Simulation summary

RhTeBr (space group C2/m); r²SCAN+rVV10; density: 6.86 g/cm³; decomposition energy ΔE<sub>d</sub> (compound minus competing phases): -38 meV per atom; atomisation energy per atom: 3.81 eV per atom
CsAgF<sub>5</sub> (space group Ima2); r²SCAN+rVV10; density: 4.39 g/cm³; decomposition energy ΔE<sub>d</sub> (compound minus competing phases): 84 meV per atom; atomisation energy per atom: 2.84 eV per atom
21R-SiC (space group R3m); PBE; density: 3.17 g/cm³; decomposition energy ΔE<sub>d</sub> (compound minus competing phases): 3 meV per atom; atomisation energy per atom: 6.41 eV per atom; vs experiment: SiC (phase not stated): density = 3.21 g/cm³ (pore-free), cohesive energy = 6.34 eV per atom (bulk 3D crystal)
SrBe<sub>2</sub>N<sub>2</sub> (space group I4/mcm); r²SCAN+rVV10; density: 3.78 g/cm³; decomposition energy ΔE<sub>d</sub> (compound minus competing phases): -121 meV per atom; atomisation energy per atom: 5.13 eV per atom
FeSi-type CoSi; r2SCAN; density: 6.86 g/cm³; decomposition energy ΔE<sub>d</sub> (compound minus competing phases): -105 meV per atom; atomisation energy per atom: 5.18 eV per atom; N(E<sub>F</sub>): 0.14 per eV per atom; vs experiment: density = 6.571 g/cm³ (FeSi type, X-ray)
CrPt (space group P6<sub>3</sub>/mmc); r2SCAN; density: 13.95 g/cm³; decomposition energy ΔE<sub>d</sub> (compound minus competing phases): 227 meV per atom; atomisation energy per atom: 4.83 eV per atom; N(E<sub>F</sub>): 0.45 per eV per atom
Fe<sub>2</sub>RhIr (space group Fm-3m); r2SCAN; density: 12.71 g/cm³; decomposition energy ΔE<sub>d</sub> (compound minus competing phases): 4 meV per atom; atomisation energy per atom: 5.69 eV per atom; N(E<sub>F</sub>): 0.28 per eV per atom
BaLa<sub>2</sub>MnS<sub>5</sub> (space group I4/mcm); r2SCAN; density: 4.71 g/cm³; decomposition energy ΔE<sub>d</sub> (compound minus competing phases): -16 meV per atom; atomisation energy per atom: 5.32 eV per atom
Sc2Ta4O2Se11 (space group P-1); PBEsol; density: 6.62 g/cm³
CrB<sub>2</sub>O<sub>3</sub>F<sub>2</sub> (space group Cmc2<sub>1</sub>); r²SCAN+rVV10; density: 3.44 g/cm³; decomposition energy ΔE<sub>d</sub> (compound minus competing phases): 42 meV per atom; atomisation energy per atom: 5.97 eV per atom
Ba<sub>2</sub>Fe<sub>2</sub>O<sub>5</sub> (space group Pbam); r²SCAN+U; density: 5.99 g/cm³
MgZrPd<sub>2</sub> (space group Fm-3m); r2SCAN; density: 7.88 g/cm³; decomposition energy ΔE<sub>d</sub> (compound minus competing phases): -2 meV per atom; atomisation energy per atom: 4.60 eV per atom; N(E<sub>F</sub>): 0.59 per eV per atom